{"compound": "tetragonal Ag1 Au1 In1 Pd1", "space_group": "I-4m2", "method": "PET-MAD-S 1.6 (machine-learned potential)", "formation energy [eV per atom]": -0.28}
{"compound": "orthorhombic Al2 O5 Si1", "space_group": "Imm2", "method": "r²SCAN", "electronic part of the relative permittivity at the r²SCAN level": 2.90}
{"compound": "cubic ordered Ga0.75Al0.25Bi", "space_group": "P-43m", "method": "HSE06", "calculated bandgap [eV]": 0.00}
{"compound": "kiddcreekite Cu6SnWS8", "system": "H in an interstitial position (H_i)", "method": "r²SCAN with HSE06 band edges", "ZPL (h⁺ capture at q = -1) [eV]": 0.98, "Franck–Condon relaxation energy on hole trapping by the -1 charge state [eV]": 0.13, "average phonon energy ⟨ħω⟩ for hole trapping at a defect of charge -1 [meV]": 13, "lower limit on the Huang–Rhys factor for hole capture by a center of charge -1": 10.1, "classical hole capture barrier (q = -1) [eV]": 1.37, "free-to-bound emission peak (radiative hole capture, initial q = -1) [eV]": 0.85}